Mo1 N2 Ti1 (Amm2); DFT-HSE06 (remark: doubtful: it includes the strain energy of another functional's geometry); ΔHf: -1.13 eV/atom
alpha-MnTe (10-10) surface, top layer Te, then 2 Mn, from the bulk band edges; DFT-HSE06; surface electron affinity (EA): 4.22 eV